1. junction between LaGaₓSc₁₋ₓO₃ (x = 0.25) and BiScO₃ on a (001) LaGa₀.₂₅Sc₀.₇₅O₃ substrate: a dielectric-dependent hybrid with spin–orbit coupling valence band offset ΔEv (positive if lower in BiScO₃) -0.935 eV, calculated energy gap of LaGa₀.₂₅Sc₀.₇₅O₃ 6.390 eV, calculated energy gap of BiScO₃ 3.501 eV
2. CdInSbTe(011̄8) in R3m, no. 160: r2SCAN+rVV10 surface energy σ 0.41 J m-2